{"compound": "tetragonal Ag2SrSb2", "space_group": "P4/nmm", "method": "r²SCAN+rVV10", "distance to the convex hull [meV/atom]": 31, "cohesive energy per atom [eV per atom]": 3.27, "density of states at the Fermi level [per eV per atom]": 0.25, "unenhanced Sommerfeld coefficient γ [mJ/(mol K²)]": 2.95, "crystallographic density Dx [g/cm³]": 7.06, "DFT+SOC formation energy [eV per atom]": -0.490}